Within hybrid DFT (HSE06), NaLiZnS2 (space group P3m1, No. 156) is found to have a formation energy of -1.19 eV per atom. Within DFT (r2SCAN), Mg3Ag6Ga (space group P21/m, No. 11) is found to have a mean Bader basin volume (Mg) of 6.2 Å³, a mean Bader basin volume (Ag) of 23.3 Å³ and a mean Bader basin volume (Ga) of 16.9 Å³. Te-site Sb (SbTe) in Nb2SiTe4 (space group P21/c, No. 14) (site 4e, (x, y, z) = (0.44, 0.02, 0.62), μ limit with the lowest defect E_form) was studied in r2SCAN+rVV10 with HSE06 band edges, where its formation energy with Fermi level at valence band top (charge +1) equals 1.19 eV, its formation energy with Fermi level at valence band top (charge 0) equals 0.74 eV and its formation energy with Fermi level at valence band top (charge -1) equals 0.80 eV. Y6MgTe8 (space group Fm-3m, No. 225) was studied in r2SCAN+rVV10, where its elastic constant (C11) equals 146 GPa, its elastic constant (C12) equals 15.6 GPa and its elastic constant (C44) equals 19.3 GPa. La2Ga2ZnCd (space group P-3m1, No. 164) was studied in r2SCAN+rVV10, where its formation energy equals -0.57 eV per atom. C2H3AgN3O4Re (space group P-1) was studied in r2SCAN+rVV10, where its electrons per atom (filled shells, O 2p) equals 4.7, its band centre from the valence band top (filled shells, O 2p) equals -3.57 eV, its electrons per atom (filled shells, N 2p) equals 3.6, its band centre from the valence band top (filled shells, N 2p) equals -6.25 eV, its electrons per atom (filled shells, H 1s) equals 0.6 and its band centre from the valence band top (filled shells, H 1s) equals -8.43 eV. Within DFT (r2SCAN), CoRh3Zn2 (space group P4/mmm) is found to have a volume of 13.2 Å³ per atom. Sr2Pd2Al (space group Fdd2) was studied in DFT (r2SCAN), where its calculated band gap equals 0.00 eV. Nb2CAs MAX phase (space group P63/mmc) was studied in OFR2, where its bulk modulus equals 218 GPa. When it is measured, the bulk modulus is 224 GPa (MAX phase). TiNb2V (space group P4/mmm) was studied in DFT (r2SCAN), where its field gradient's asymmetry (V) equals 0.00, its quadrupole coupling size (V) equals 0.247 MHz and its highest NQR line (V) equals 0.053 MHz. Cr2Se2ClI (space group Pmm2, No. 25) ((001) biaxial strain, ε = +1%) was studied in MVS, where its largest spin moment on one atom equals 3.266 μB. BeAlSiO4(OH) (space group P21/c, No. 14) was studied in DFT (LDA), where its calculated band gap equals 5.61 eV. ThCr2Si2-type SrCo2P2 (space group I4/mmm, No. 139) was studied in r2SCAN + SOC, where its orbital moments (spins along c, Co) equals 0.007 μB. ScGa5As (space group P-1) was studied in DFT (r2SCAN), where its volume equals 20.1 Å³ per atom. SrV3(BO3)4 (space group P1, No. 1) was studied in PBEsol+U (remark: without LO-TO splitting), where its highest zone-center phonon frequency equals 1322 cm⁻¹. Within r2SCAN+U, Na3CoO3 (space group P-1, No. 2) is found to have a bulk over shear modulus of 1.97, a longitudinal sound speed of 5.55 km/s, a transverse sound speed of 3.05 km/s, a mean sound speed of 3.40 km/s, a Debye temperature of 425 K and a minimum lattice thermal conductivity of 1.1 W/(m K).